Calculated properties

- AgHfGe2O7 (C2): r2SCAN meta-GGA gap slope with pressure 8.1 meV/GPa, calculated gap slope with log volume -1.14 eV, calculated least direct gap slope with log volume -1.61 eV, log moment slope with log volume -0.06, hydrostatic bulk modulus 142 GPa
- CsYSe4 (#125), 300 K: r2SCAN+rVV10 lattice thermal conductivity 1.7 W/(m K), isotopically pure lattice thermal conductivity 1.7 W/(m K), lattice thermal conductivity in 100 nm grains 1.2 W/(m K), lattice thermal diffusivity 1.2 mm²/s, isochoric heat capacity 1.37 MJ/(m³ K), heat capacity weighted anharmonic linewidth percent of frequency 2.6
- CuAlGeS4 (I-4), holes: r2SCAN + spin-orbit coupling Seebeck coefficient at 600 K (doping 1e+18 per cm³) 836 μV/K, Seebeck coefficient at 600 K (doping 1e+19 per cm³) 638 μV/K, Seebeck coefficient at 600 K (doping 1e+20 per cm³) 439 μV/K, Seebeck coefficient at 600 K (doping 1e+21 per cm³) 240 μV/K
- BaLaCuS3 (#62): r2SCAN meta-GGA density 5.08 g/cm³, energy above competing phases -49 meV/atom, cohesive energy 5.11 eV/atom
- Co5SiB2 (#140): r2SCAN meta-GGA formation energy -0.25 eV/atom
- In3AlSbPAs2 (Cm): r2SCAN meta-GGA lowest optical phonon at the zone centre (negative if imaginary) 38.87 cm⁻¹
- NdB4 (#127): r2SCAN meta-GGA mean on site force constant (Nd) 176 N/m, mean on site force constant (B) 292 N/m
- PdSb2F12 (#2): r2SCAN+rVV10 electrons per atom (filled shells, F 2p) 5.6, band centre from the valence band top (filled shells, F 2p) -4.27 eV